DFT results

Compound; Space group; Method; Remark; Result; expt.
Sc6AgIn5; Cmmm; r2SCAN; -; "energy above hull 15 meV/atom; cohesive energy 3.75 eV/atom; states at Fermi level 0.54 per eV per atom; unenhanced Sommerfeld coefficient 15.4 mJ/(mol K²); density 6.02 g/cm³"; -
Sc2Fe2C3; C2/m, no. 12; r2SCAN; -; "energy above hull 86 meV/atom; cohesive energy 6.04 eV/atom; states at Fermi level 0.24 per eV per atom; unenhanced Sommerfeld coefficient 3.99 mJ/(mol K²); density 4.91 g/cm³"; -
Pt2Si3; P6_3/mmc, no. 194; r2SCAN; -; "energy above hull 17 meV/atom; cohesive energy 5.61 eV/atom; states at Fermi level 0.24 per eV per atom; unenhanced Sommerfeld coefficient 2.85 mJ/(mol K²); density 9.91 g/cm³; formation energy with spin-orbit coupling -0.528 eV/atom"; -
NbVMo2; P4/mmm, no. 123; r2SCAN; -; "energy above hull 32 meV/atom; cohesive energy 5.69 eV/atom; states at Fermi level 0.60 per eV per atom; unenhanced Sommerfeld coefficient 5.64 mJ/(mol K²); density 8.99 g/cm³"; -
PdSe; P42/mmc; r2SCAN; -; "energy above hull 34 meV/atom; cohesive energy 3.67 eV/atom; states at Fermi level 0.19 per eV per atom; unenhanced Sommerfeld coefficient 0.92 mJ/(mol K²); density 7.04 g/cm³"; PdSe (P42/m): density 7.8 g/cm³
Sc3HfNi8; R3m, no. 160; r2SCAN; -; "energy above hull 11 meV/atom; cohesive energy 5.12 eV/atom; states at Fermi level 0.78 per eV per atom; unenhanced Sommerfeld coefficient 22.1 mJ/(mol K²); density 8.09 g/cm³; formation energy with spin-orbit coupling -0.481 eV/atom"; -
Ag9Zn2In; P4/mmm; r2SCAN; -; "energy above hull 18 meV/atom; cohesive energy 2.62 eV/atom; states at Fermi level 0.28 per eV per atom; unenhanced Sommerfeld coefficient 7.8 mJ/(mol K²); density 9.84 g/cm³"; -
TiNi6Ga; P4/mmm, no. 123; r2SCAN; -; "energy above hull 0.0 meV/atom; cohesive energy 4.81 eV/atom; states at Fermi level 0.59 per eV per atom; unenhanced Sommerfeld coefficient 11.20 mJ/(mol K²); density 8.70 g/cm³"; -
CaAuSi; P6_3/mmc, no. 194; r2SCAN; -; "energy above hull 39 meV/atom; cohesive energy 4.10 eV/atom; states at Fermi level 0.44 per eV per atom; unenhanced Sommerfeld coefficient 3.09 mJ/(mol K²); density 6.69 g/cm³; formation energy with spin-orbit coupling -0.739 eV/atom"; -
La2Sc2Si2O; I4/mmm, no. 139; r2SCAN; -; "energy above hull 0.0 meV/atom; cohesive energy 5.58 eV/atom; states at Fermi level 0.41 per eV per atom; unenhanced Sommerfeld coefficient 6.86 mJ/(mol K²); density 4.82 g/cm³"; -
CaY5Te6; C2/m, no. 12; r²SCAN+rVV10; -; "energy above hull 35 meV/atom; cohesive energy 4.85 eV/atom; states at Fermi level 0.47 per eV per atom; unenhanced Sommerfeld coefficient 13.4 mJ/(mol K²); density 5.92 g/cm³; formation energy with spin-orbit coupling -1.591 eV/atom"; -
CrNi3Ir; P2_1/m, no. 11; r2SCAN; -; "energy above hull 107 meV/atom; cohesive energy 4.91 eV/atom; states at Fermi level 1.11 per eV per atom; unenhanced Sommerfeld coefficient 13.10 mJ/(mol K²); density 11.85 g/cm³; formation energy with spin-orbit coupling 0.002 eV/atom"; -
Sc6SbP2S3; C2/m, no. 12; r2SCAN; -; "energy above hull 52 meV/atom; cohesive energy 5.33 eV/atom; states at Fermi level 0.37 per eV per atom; unenhanced Sommerfeld coefficient 10.6 mJ/(mol K²); density 3.92 g/cm³; formation energy with spin-orbit coupling -1.803 eV/atom"; -
Ce3Pr5N8; R-3m, no. 166; r2SCAN; -; "energy above hull 4 meV/atom; states at Fermi level 0.53 per eV per atom; unenhanced Sommerfeld coefficient 20.0 mJ/(mol K²); density 7.51 g/cm³; net moment without the 4f moments of Pr 0.00 μB per formula unit"; -
HfRhPtGa; I-4m2; r2SCAN; -; "energy above hull 53 meV/atom; cohesive energy 6.06 eV/atom; states at Fermi level 0.12 per eV per atom; unenhanced Sommerfeld coefficient 1.12 mJ/(mol K²); density 14.45 g/cm³; formation energy with spin-orbit coupling -0.970 eV/atom"; -
Hf2Ni3IrSi4; P-4m2, no. 115; r2SCAN; -; "energy above hull 21 meV/atom; cohesive energy 6.06 eV/atom; states at Fermi level 0.30 per eV per atom; unenhanced Sommerfeld coefficient 7.0 mJ/(mol K²); density 10.12 g/cm³; formation energy with spin-orbit coupling -0.809 eV/atom"; -
Mg5Ag4In4; I4/m, no. 87; r2SCAN; -; "energy above hull 83 meV/atom; cohesive energy 2.36 eV/atom; states at Fermi level 0.32 per eV per atom; unenhanced Sommerfeld coefficient 9.9 mJ/(mol K²); density 6.06 g/cm³"; -
Ti6AlC4; Cmcm, no. 63; r2SCAN; -; "energy above hull 54 meV/atom; cohesive energy 6.49 eV/atom; states at Fermi level 0.41 per eV per atom; unenhanced Sommerfeld coefficient 10.6 mJ/(mol K²); density 4.53 g/cm³"; -
Sc6PtAs2; P-62m, no. 189; r2SCAN; -; "energy above hull 31 meV/atom; cohesive energy 5.01 eV/atom; states at Fermi level 0.65 per eV per atom; unenhanced Sommerfeld coefficient 13.77 mJ/(mol K²); density 5.55 g/cm³; formation energy with spin-orbit coupling -1.057 eV/atom"; -
Sc2AsI2; P-3m1, no. 164; r²SCAN+rVV10; -; "energy above hull 0.0 meV/atom; cohesive energy 4.41 eV/atom; states at Fermi level 0.34 per eV per atom; unenhanced Sommerfeld coefficient 4.00 mJ/(mol K²); density 5.03 g/cm³; formation energy with spin-orbit coupling -1.519 eV/atom"; -
CrNbTe4; P2/m, no. 10; r²SCAN+rVV10; -; "energy above hull 50 meV/atom; cohesive energy 3.85 eV/atom; states at Fermi level 0.23 per eV per atom; unenhanced Sommerfeld coefficient 3.24 mJ/(mol K²); density 6.60 g/cm³; formation energy with spin-orbit coupling -0.423 eV/atom"; -
CaCu2Zn3; P6/mmm, no. 191; r2SCAN; -; "energy above hull 0.0 meV/atom; cohesive energy 2.62 eV/atom; states at Fermi level 0.39 per eV per atom; unenhanced Sommerfeld coefficient 5.58 mJ/(mol K²); density 6.26 g/cm³"; -
Hf2MoCo; P4/mmm; r2SCAN; -; "energy above hull 89 meV/atom; cohesive energy 5.96 eV/atom; states at Fermi level 0.76 per eV per atom; unenhanced Sommerfeld coefficient 7.12 mJ/(mol K²); density 12.47 g/cm³; formation energy with spin-orbit coupling -0.192 eV/atom"; -
Hf2NiPt; Amm2, no. 38; r2SCAN; -; "energy above hull 20 meV/atom; cohesive energy 6.61 eV/atom; states at Fermi level 0.50 per eV per atom; unenhanced Sommerfeld coefficient 4.76 mJ/(mol K²); density 14.53 g/cm³; formation energy with spin-orbit coupling -0.847 eV/atom"; -
Y5PtCu2; I4/mcm, no. 140; r2SCAN; -; "energy above hull 41 meV/atom; cohesive energy 4.72 eV/atom; states at Fermi level 0.95 per eV per atom; unenhanced Sommerfeld coefficient 17.92 mJ/(mol K²); density 6.63 g/cm³; formation energy with spin-orbit coupling -0.457 eV/atom"; -
BaIn; Cmcm; r2SCAN; -; "energy above hull 0.0 meV/atom; cohesive energy 2.80 eV/atom; states at Fermi level 0.27 per eV per atom; unenhanced Sommerfeld coefficient 1.30 mJ/(mol K²); density 5.74 g/cm³"; -
CrMnCoGe; F-43m; r2SCAN; -; "energy above hull 0.0 meV/atom; cohesive energy 4.02 eV/atom; states at Fermi level 0.26 per eV per atom; unenhanced Sommerfeld coefficient 2.48 mJ/(mol K²); density 7.82 g/cm³"; -
Pd3ZnB; Cc, no. 9; r2SCAN; -; "energy above hull 51 meV/atom; cohesive energy 4.35 eV/atom; states at Fermi level 0.19 per eV per atom; unenhanced Sommerfeld coefficient 2.25 mJ/(mol K²); density 9.73 g/cm³"; -
MgNiSi2; Cmcm; r2SCAN; -; "energy above hull 64 meV/atom; cohesive energy 4.20 eV/atom; states at Fermi level 0.27 per eV per atom; unenhanced Sommerfeld coefficient 2.56 mJ/(mol K²); density 4.17 g/cm³"; -
SmOs2Si2; I4/mmm, no. 139; r2SCAN; 4f levels left out; "energy above hull 0.0 meV/atom; states at Fermi level 0.49 per eV per atom; unenhanced Sommerfeld coefficient 5.80 mJ/(mol K²); density 11.43 g/cm³; formation energy with spin-orbit coupling -0.782 eV/atom"; -
CoNiAs4; P2/m, no. 10; r2SCAN; -; "energy above hull 14 meV/atom; cohesive energy 3.75 eV/atom; states at Fermi level 0.20 per eV per atom; unenhanced Sommerfeld coefficient 2.82 mJ/(mol K²); density 7.29 g/cm³"; -
MgZr2Ta; Pmmm, no. 47; r2SCAN; -; "energy above hull 111 meV/atom; cohesive energy 5.16 eV/atom; states at Fermi level 1.17 per eV per atom; unenhanced Sommerfeld coefficient 11.00 mJ/(mol K²); density 7.50 g/cm³; formation energy with spin-orbit coupling 0.097 eV/atom"; -